Calculated properties

PbS2Te2Zn3 (R3m) (at the lattice parameters of CdZn3S2Te2) was studied in HSE06 hybrid DFT, where its calculated VBM–CBM gap equals 1.26 eV. Within r2SCAN meta-GGA, Hf2In3Zr3 (Immm) is found to have a calculated VBM–CBM gap of 0.00 eV. ScNiBi2 (P4/nmm) (at 1.5 GPa) was studied in DFT-LDA, where its calculated VBM–CBM gap equals 0.00 eV. As4CdSr4Zn (Cm) (at the lattice parameters of Ca4ZnCdAs4) was studied in HSE06 hybrid DFT, where its calculated VBM–CBM gap equals 1.37 eV. Within HSE06+D3, AlAu3N20O56 (P-1) is found to have a calculated VBM–CBM gap of 3.35 eV. B2Bi2CaO7 (Pnma) was studied in HSE06 hybrid DFT, where its calculated VBM–CBM gap equals 4.38 eV. Within r²SCAN+rVV10, Ca3Th2HfAs6 (C2/m) is found to have a calculated VBM–CBM gap of 0.22 eV. CuMoO4 (Cmcm) (+0.8% uniaxial deformation along [100]) was studied in evGW0@r²SCAN, where its calculated VBM–CBM gap equals 4.11 eV.